{"compound": "ZrFe4Ge2", "space_group": "P42/mnm", "method": "PBEsol", "mean atomic volume [A^3/atom]": 12.9}